## Pn-3m SiC2N4(110) on Pm-3m RbHgF3(110)
r2SCAN+rVV10 results
shortest interatomic distance across the interface: 1.60 Å